[r²SCAN] CoCu5Al4 (C2/m): separation of the closest pair of atoms = 2.392 Å